Simulation summary

| Crystal | Space group | System | Method | Remark | Result |
|---|---|---|---|---|---|
| NaS2V | R3m | - | r²SCAN | - | average on-site force constant of Na 39 N/m; average on-site force constant of V 129 N/m; average on-site force constant of S 119 N/m |
| CuYZr | P4/nmm | - | r²SCAN | - | imaginary part of the interband dielectric function at 3 eV 12; imaginary part of the interband dielectric function at 5 eV 7.5 |
| IrSeF | P3m1 | on the lattice of IrSF | r2SCAN+rVV10 | - | theoretical direct band gap 2.079 eV |
| Al3LiNi4 | P4/mmm | - | r²SCAN | - | electron occupation of the 3d subshell per nickel atom 9.0; DOS-weighted average of E − EF over occupied Ni 3d states -2.17 eV; electron occupation of the 3p subshell per aluminum atom 2.4; DOS-weighted average of E − EF over occupied Al 3p states -4.40 eV |
| FeIr3Ti4 | I4/mmm | - | r²SCAN | - | Ti 3d partial density of states at the Fermi level per eV per Ti atom 0.52; Fe 3d partial density of states at the Fermi level per eV per Fe atom 0.25; Ir 5d partial density of states at the Fermi level per eV per Ir atom 0.37 |
| AlAs2B | P-4m2 | uniaxial strain ε = +0.8% along [001] | GGA-PBEsol | - | mean atomic volume 18 Å³ per atom |
| C3GaNSi3 | Pm | - | r²SCAN | - | square root of the a-axis mean-square displacement of C at 298 K 0.055 Å; b-axis RMS displacement of C at 298 K 0.054 Å; u_rms of C along c at 298 K 0.055 Å; square root of the a-axis mean-square displacement of N at 298 K 0.054 Å; b-axis RMS displacement of N at 298 K 0.058 Å; u_rms of N along c at 298 K 0.054 Å |
| MnPt2 | Immm | - | PET-OMat-S (machine-learned potential) | not the ground state | lowest Γ-point phonon frequency excluding acoustic modes (imaginary reported as negative) 90.89 1/cm |
| Ba2La2O12W2Zn | R-3 | at a temperature of 300 K | r²SCAN | - | lattice thermal conductivity κL 2.3 W/(m K); monoisotopic lattice thermal conductivity 2.3 W/(m K); lattice thermal conductivity of a polycrystal with 100 nm grains 1.8 W/(m K); lattice contribution to the thermal diffusivity 0.93 mm²/s; isochoric volumetric heat capacity 2.46 MJ/(m³ K); Cv-weighted anharmonic phonon linewidth as % of frequency 4.0 |
| AlAu2Pd | P4/mmm | - | r²SCAN | - | R at λ = 450 nm 49 %; R at λ = 550 nm 49 %; R at λ = 633 nm 50 %; R at λ = 650 nm 51 % |
| Ga2GeO4F2 | Pnma | at 600 K | r²SCAN | - | lattice thermal conductivity along the a axis within a single 100 nm grain 4.0 W/(m K); lattice thermal conductivity along the b axis within a single 100 nm grain 4.0 W/(m K); c-axis lattice thermal conductivity of a single 100 nm grain 4.1 W/(m K) |
| 2H-moly disulfide | - | - | HSE06 + SOC | - | undoped electrical conductivity over relaxation time along the a axis at 900 K 0.0018 ×10¹⁸ per Ω m s; c-axis electrical conductivity per relaxation time σ/τ of the undoped material at 900 K 0.00096 ×10¹⁸ per Ω m s |
| LaMn2Si2 | I4/mmm | - | GGA-PBEsol | - | shear modulus 65 GPa; tensile modulus 166 GPa |
| Hf2IrNi3 | R-3m | - | HSE | - | electronic density of states near the Fermi level (within about 0.2 eV) 0.530 states/eV per atom |
| Cd5S2SeTe2 | R-3m | - | GGA-PBEsol | - | enthalpy of formation -0.4 eV per atom |
| Br6Pb2Ra | P-31m | - | r2SCAN+rVV10 | - | enthalpy of formation -1.5 eV per atom |